Simulation summary

Task: estimate the r²SCAN+rVV10 result for a C<sub>14</sub>H<sub>14</sub>CuN<sub>4</sub>O<sub>8</sub>(01-1) slab (P-1, no. 2) (H-terminated, with H (out of CH), C (out of CH), O, H (out of CH), CN, C (out of CH) and CH beneath).
Answer: moment within spheres of topmost atoms (Cu) 0.66 μB

Task: estimate the DFT-r2SCAN result for the (10-10) surface of Ce3AlTiS7 (P63) (ending in S over S and Ce).
Answer: moment within spheres of topmost atoms (Ce) 1.18 μB and moment within spheres of topmost atoms (Ti) 1.14 μB

Task: estimate the r²SCAN+U+rVV10 result for the (100) face of NH<sub>4</sub>V(NH<sub>3</sub>)O(PO<sub>4</sub>) (P2<sub>1</sub>, no. 4) (H-terminated, with H and H beneath).
Answer: moment within spheres of topmost atoms (V) 0.71 μB

Task: estimate the DFT-r2SCAN result for a Bi<sub>4</sub>FeS<sub>7</sub>(010) slab (C2/m, no. 12) (Bi<sub>4</sub>FeS<sub>7</sub>-terminated, with Bi<sub>4</sub>FeS<sub>7</sub> beneath).
Answer: moment within spheres of topmost atoms (Fe) 3.28 μB

Task: estimate the r²SCAN+U result for a Sr<sub>2</sub>FeUO<sub>6</sub>(010) slab (P2<sub>1</sub>/c, no. 14) (O-terminated, with O beneath).
Answer: moment within spheres of topmost atoms (Fe) 3.20 μB

Q: What does r²SCAN+U give for a Mn<sub>3</sub>CrO<sub>6</sub>(01-12) slab (R-3, no. 148) (O-terminated, with O and Mn beneath)?
A: The moment within spheres of topmost atoms (Mn) is 3.23 μB and the moment within spheres of topmost atoms (Cr) is 2.33 μB.

Task: estimate the r²SCAN+rVV10 result for a Na<sub>6</sub>MnTe<sub>4</sub>(10-10) slab (P6<sub>3</sub>mc, no. 186) (Na-terminated, with 2 Na beneath).
Answer: moment within spheres of topmost atoms (Mn) 4.35 μB